Calculated properties

[DFT (r2SCAN)] RhCaSr₂O₆ (P2₁/c): bulk/shear modulus ratio = 2.20, compressional wave velocity = 6.24 km/s, vt = 3.32 km/s, Debye-averaged speed of sound = 3.71 km/s, θ_Debye = 462 K, κ_min = 1.3 W/(m·K)
[DFT (r2SCAN)] IrCo₃Ti₄ (R3̄m) (remark: metallic, and in good metals electrons carry most of the heat): bulk/shear modulus ratio = 2.00, compressional wave velocity = 5.98 km/s, vt = 3.28 km/s, Debye-averaged speed of sound = 3.66 km/s, θ_Debye = 454 K, κ_min = 1.2 W/(m·K)
[r2SCAN+rVV10] CsK2Sb (Fm-3m): bulk/shear modulus ratio = 1.45, compressional wave velocity = 2.93 km/s, vt = 1.76 km/s, Debye-averaged speed of sound = 1.94 km/s, θ_Debye = 171 K, κ_min = 0.31 W/(m·K)
[DFT (r2SCAN)] HfScGe₄ (Amm2) (remark: metallic, and in good metals electrons carry most of the heat): bulk/shear modulus ratio = 1.39, compressional wave velocity = 5.01 km/s, vt = 3.03 km/s, Debye-averaged speed of sound = 3.35 km/s, θ_Debye = 380 K, κ_min = 0.89 W/(m·K)
[DFT (r2SCAN)] MnP2 (Pnnm) (remark: metallic, and in good metals electrons carry most of the heat): bulk/shear modulus ratio = 1.02, compressional wave velocity = 7.45 km/s, vt = 4.85 km/s, Debye-averaged speed of sound = 5.32 km/s, θ_Debye = 664 K, κ_min = 1.7 W/(m·K)
[DFT (r2SCAN)] Ru₃CoCa₂B₄ (P4̄m2) (remark: metallic, and in good metals electrons carry most of the heat): bulk/shear modulus ratio = 1.99, compressional wave velocity = 5.46 km/s, vt = 3.00 km/s, Debye-averaged speed of sound = 3.34 km/s, θ_Debye = 405 K, κ_min = 1.1 W/(m·K)
[DFT (r2SCAN)] GaNi₄Ca (Cmmm) (remark: metallic, and in good metals electrons carry most of the heat): bulk/shear modulus ratio = 2.04, compressional wave velocity = 5.70 km/s, vt = 3.10 km/s, Debye-averaged speed of sound = 3.46 km/s, θ_Debye = 429 K, κ_min = 1.1 W/(m·K)
[DFT (r2SCAN)] ZnMgBa (C2/m) (remark: metallic, and in good metals electrons carry most of the heat): bulk/shear modulus ratio = 2.51, compressional wave velocity = 3.05 km/s, vt = 1.55 km/s, Debye-averaged speed of sound = 1.74 km/s, θ_Debye = 163 K, κ_min = 0.34 W/(m·K)
[r2SCAN+U] MgInVO4 (P41): bulk/shear modulus ratio = 2.37, compressional wave velocity = 6.98 km/s, vt = 3.63 km/s, Debye-averaged speed of sound = 4.06 km/s, θ_Debye = 532 K, κ_min = 1.5 W/(m·K)
[r2SCAN+U] CrFeSr₂O₆ (P1): bulk/shear modulus ratio = 2.05, compressional wave velocity = 6.60 km/s, vt = 3.59 km/s, Debye-averaged speed of sound = 4.00 km/s, θ_Debye = 527 K, κ_min = 1.5 W/(m·K)
[DFT (r2SCAN)] MoLa₂O₆ (I4₁/acd): bulk/shear modulus ratio = 2.17, compressional wave velocity = 5.40 km/s, vt = 2.89 km/s, Debye-averaged speed of sound = 3.22 km/s, θ_Debye = 389 K, κ_min = 1.0 W/(m·K)
[DFT (r2SCAN)] Sr6YAl(BO3)6 (R-3): bulk/shear modulus ratio = 1.85, compressional wave velocity = 6.13 km/s, vt = 3.44 km/s, Debye-averaged speed of sound = 3.82 km/s, θ_Debye = 496 K, κ_min = 1.4 W/(m·K)